{"formula": "orthorhombic dibarium silicate", "xc": "DFT (PBEsol)", "unit cell volume [Å³]": 441.3, "number of atoms in the cell": 28}
{"formula": "Ti4Ga3", "sg": "Cmmm", "xc": "HSE06 hybrid DFT", "unit cell volume [Å³]": 217.9, "number of atoms in the cell": 14, "volume per atom [Å³]": 15.56}
{"formula": "ZrHf2Y", "sg": "Pmm2", "xc": "r2SCAN meta-GGA", "unit cell volume [Å³]": 98.59, "number of atoms in the cell": 4, "volume per atom [Å³]": 24.65}
{"formula": "In4HgAs4S", "sg": "R3m", "xc": "HSE06 hybrid DFT", "unit cell volume (hexagonal axes) [Å³]": 841.8, "number of atoms in the cell": 30}
{"formula": "VNb4", "sg": "C2/m", "xc": "SG4", "unit cell volume [Å³]": 166.8, "number of formula units Z": 2}
{"formula": "Hf3Sc", "sg": "Pmm2", "xc": "r2SCAN meta-GGA", "volume of the conventional unit cell [Å³]": 90.68, "number of formula units Z": 1}
{"formula": "sodium borofluoride (NaBF4)", "sg": "I41/amd", "xc": "r2SCAN+rVV10", "conventional cell volume [Å³]": 264.5, "number of formula units Z": 4}
{"formula": "SrZrO3", "sg": "Amm2", "xc": "LAK", "unit cell volume [Å³]": 146.3, "number of atoms in the cell": 10, "volume per atom [Å³]": 14.63}